First-principles data

According to r2SCAN, Pd₅CoFe₂ (Pbam) has a resistivity times mean free path along worst axis of 17.0 ×10⁻¹⁶ Ω m² and a spin polarisation of current of 67 %.